Computed values

crystal & symmetry & theory & result \\
\hline
HfSnS$_4$ & P$\bar{3}$m1 & PBE+D3(BJ) & cell volume (6 atoms) 132.2 Å³ \\
Ca2YW2O8(AsO4) & I41/a & r2SCAN+rVV10 & unit cell volume 887.0 Å³; number of atoms in the cell 72 \\
Bi3TeO7 & C2221 & DFT-r2SCAN & unit cell volume 674.1 Å³; number of formula units Z 4; volume per atom 15.32 Å³ \\
MgZr2Fe2 & P4/mbm & DFT-r2SCAN & unit-cell volume (10 atoms) 182.4 Å³ \\
ramsdellite MnO$_2$ & - & r2SCAN+U & volume of the unit cell 119.6 Å³; number of formula units Z 4; volume per atom 9.970 Å³ \\
PdAg$_2$F$_6$ & P$\bar{3}$1m & WC & cell volume V (Z = 1) 126.4 Å³ \\
MoAl$_3$ & I4/mmm & DFT (LDA) & unit cell volume 116.6 Å³; number of formula units Z 2; volume per atom 14.58 Å³ \\
Cu$_{12}$Zn$_5$Ga$_2$ & C2/m & DFT-r2SCAN & cell volume 477.3 Å³; number of atoms in the cell 38 \\
Mg7S2Se3Te2 & R3m & DFT-PBEsol & conventional cell volume (hexagonal axes) 1132 Å³; number of formula units Z 3; volume per atom 26.95 Å³ \\
BiPS$_2$I$_2$ & Pm & PBEsol+D3 & conventional cell volume (6 atoms) 175.9 Å³ \\
BaRuPF & P4/nmm & PET-MAD-S 1.6 (machine-learned potential) & unit cell volume 156.5 Å³; number of formula units Z 2 \\
ScYO3 & P63/mmc & DFT-PBE & cell volume 143.1 Å³; number of formula units Z 2 \\
KIO$_4$ & I4$_1$/a & DFT (LDA) & unit cell volume 374.2 Å³; number of formula units Z 4 \\
As$_7$I$_3$ & P$\bar{3}$ & r2SCAN+rVV10 & volume of the conventional unit cell 1276 Å³; number of atoms in the cell 40; volume per atom 31.91 Å³ \\
AuAg & Pm$\bar{3}$m & DFT-r2SCAN & unit cell volume (2 atoms) 35.15 Å³; volume per atom 17.57 Å³ \\
NaPt$_5$Be$_4$ & Pmmm & DFT-r2SCAN & unit cell volume 154.1 Å³; number of formula units Z 1 \\
TaNb$_2$Rh$_3$ & P4/mmm & DFT-PBEsol & cell volume (Z = 1) 92.10 Å³ \\
Sc$_4$SbSeBr$_4$ & P$\bar{3}$m1 & DFT-r2SCAN & cell volume 264.2 Å³; number of atoms in the cell 10 \\
Ir3Be2Si & P-3m1 & DFT-r2SCAN & unit-cell volume (6 atoms) 68.88 Å³; volume per atom 11.48 Å³ \\
Li$_3$BIn & Pm$\bar{3}$m & MACE-MPA-0 (machine-learned potential) & unit cell volume 81.61 Å³; number of atoms in the cell 5; volume per atom 16.32 Å³ \\
Hg$_2$SnCl$_2$ & R$\bar{3}$m & r2SCAN+rVV10 & volume of the conventional unit cell (hexagonal axes) 475.7 Å³; number of atoms in the cell 15; volume per atom 31.71 Å³ \\
ZrTiS$_4$ & P2$_1$2$_1$2 & WC & volume of the unit cell 241.1 Å³; number of formula units Z 2 \\
NaNd$_2$OsO$_6$ & P2$_1$/c & r2SCAN+rVV10 & cell volume 257.4 Å³; number of atoms in the cell 20 \\
pyrochlore Mn$_2$Sc$_2$O$_7$ & - & r2SCAN+U & cell volume V (88 atoms) 881.8 Å³ \\